SnZr$_{2}$Mg (I4/mmm) by MS1 => density of states within about 0.2 eV of the Fermi level 0.578 states/eV per atom, mean Fermi velocity 4.431 10⁵ m/s